DFT results

ZnCd5S4Te2 (space group P1) / r2SCAN+SOC / volume of the conventional unit cell: 326.1 Å³ / number of atoms in the cell: 12
BaLa₄Y₃Sb₃Te₅ (space group P4/mmm, no. 123) / r2SCAN+rVV10 / volume of the conventional unit cell (Z = 1): 532.3 Å³ / volume per atom: 33.27 Å³
InTiO₃ (space group C2/m, no. 12) / r2SCAN+U / volume of the conventional unit cell (20 atoms): 265.4 Å³
Hf₃Zn₂Ga (space group P-3m1, no. 164) / PET-OMat-S (machine-learned potential) / volume of the conventional unit cell: 109.0 Å³ / number of formula units Z: 1 / volume per atom: 18.17 Å³
FeAs2 (space group Pnnm) / PET-OMat-S (machine-learned potential) / volume of the conventional unit cell (6 atoms): 91.86 Å³ / volume per atom: 15.31 Å³
ThZr(CN₂)N₂ (space group Pm, no. 6) / r²SCAN / volume of the conventional unit cell: 118.8 Å³ / number of formula units Z: 1 / volume per atom: 16.97 Å³
HgGaTeI (space group P3m1, no. 156) / PET-MAD-S 1.6+D3(BJ) (machine-learned potential) / volume of the conventional unit cell (4 atoms): 131.8 Å³
CaPd4Ga6 (space group P-6m2) / r²SCAN / volume of the conventional unit cell (11 atoms): 186.9 Å³
WNbS₄ (space group P-6m2, no. 187) / rev-vdW-DF2 / volume of the conventional unit cell: 111.4 Å³ / number of atoms in the cell: 6
Sc₂InN₃ (space group Immm, no. 71) / PET-OMat-S (machine-learned potential) / volume of the conventional unit cell (12 atoms): 144.3 Å³
BaSr₃Zr₂Sn₂O₁₂ (space group I4mm, no. 107) / rigid-ion Morse (force field) / volume of the conventional unit cell: 562.9 Å³ / number of formula units Z: 2
2H-AlN / BLYP / volume of the conventional unit cell: 43.85 Å³ / number of atoms in the cell: 4
KAu₃O₂ (space group P-3m1, no. 164) / rev-vdW-DF2 / volume of the conventional unit cell (6 atoms): 136.8 Å³
Al₈AsP₃Sb₄ (space group R3m, no. 160) / PBEsol / volume of the conventional unit cell (hexagonal axes, 48 atoms): 1199 Å³
AlB₂N₃ (space group R32, no. 155) / r2SCAN+rVV10 / volume of the conventional unit cell (hexagonal axes, Z = 6): 357.8 Å³ / volume per atom: 9.939 Å³
Y₃Cu₄Zn₂ (space group C2/m, no. 12) / PET-MAD-S 1.6 (machine-learned potential) / volume of the conventional unit cell (Z = 2): 336.2 Å³ / volume per atom: 18.68 Å³